Crystal; Symmetry; Theory; Field gradient Vzz (Cs) [×10²¹ V/m²]; Field gradient's asymmetry (Cs); Quadrupole coupling size (Cs) [MHz]; Highest NQR line (Cs) [MHz]; Field gradient Vzz (H) [×10²¹ V/m²]; Field gradient's asymmetry (H)
Cs2PdHg2H4; I4/mmm; DFT-r2SCAN; 2.55; 0.00; 0.211; 0.045; 0.95; 0.02